Computed values

PBEsol predicts that IrCu₄Al₅ (P4/mmm, tetragonal) has an electronic DOS in a window of about ±0.2 eV centered on the Fermi energy of 0.295 states/eV per atom.
r2SCAN gives Ti2WAu (P4/mmm) a ΔEf of -0.3 eV per atom.
r2SCAN gives Y₄RhSb (P2₁/m, monoclinic) a reflectivity at 450 nm of 43 %, a reflectivity at 550 nm of 41 %, a reflectivity at 633 nm of 43 % and a reflectivity at 650 nm of 44 %.
r2SCAN gives Sc₂Au₂Ga (P4/mbm, tetragonal) a 3d-projected local density of states at the Fermi level per eV per scandium atom of 0.82, a 5d-projected local density of states at the Fermi level per eV per gold atom of 0.069, a 4s-projected local density of states at the Fermi level per eV per gallium atom of 0.034 and a 4p-projected local density of states at the Fermi level per eV per gallium atom of 0.40.
r2SCAN predicts that Sr₂CuZn₄Si₃ (P4̄m2, tetragonal) has a Vzz at the Sr nucleus of -2.70 ×10²¹ V/m², a Sr-site field-gradient asymmetry parameter of 0.83, a Sr quadrupolar coupling magnitude of 19.9 MHz, a highest zero-field quadrupole resonance frequency of the Sr nuclei of 3.13 MHz, a Vzz at the Cu nucleus of -0.96 ×10²¹ V/m² and a Cu-site field-gradient asymmetry parameter of 0.00.
r2SCAN gives TaAl₁₄ (P4₂/mnm, tetragonal) a nearest-neighbour Al–Al distance of 2.61 angstrom and a nearest-neighbour bond length d(Ta–Al) of 2.70 angstrom.
r2SCAN gives the (104) surface plane of Zr₄PtGa₃ (Amm2, orthorhombic) a surface energy σ of 1.8 J/m^2.
rVV10 gives ytterbium telluride (Fm3̄m, cubic) a ΔEf of -1.5 eV per atom.